First-principles data

Formula; Symmetry; Functional; Result
ordered CdS0.25Se0.5Te0.25; R3m, rhombohedral; r2SCAN; "unit-cell volume (hexagonal axes) 564.4 Å³; number of atoms in the cell 24"
Sc4C2SbP; Amm2, orthorhombic; PET-OMat-S (machine-learned potential); unit cell volume (Z = 2) 271.8 Å³
In3PAs2; I-4m2, tetragonal; PBE; "unit cell volume 342.5 Å³; number of atoms in the cell 12; volume per atom 28.55 Å³"
BaSrSn; Pnma, orthorhombic; r2SCAN; "cell volume 493.8 Å³; number of atoms in the cell 12; volume per atom 41.15 Å³"
CdNiF6; R-3, rhombohedral; r²SCAN+U; "unit cell volume (hexagonal axes) 294.0 Å³; number of atoms in the cell 24"
CsZnGaF6; P312; PBEsol; "unit cell volume (9 atoms) 157.3 Å³; volume per atom 17.48 Å³"
Ag2CdGeTe3Se; Cm, monoclinic; PBE0; "volume of the conventional unit cell (16 atoms) 493.2 Å³; volume per atom 30.83 Å³"
Ti3Pt12Cu; P4/mmm, tetragonal; HSE06; unit cell volume (16 atoms) 236.3 Å³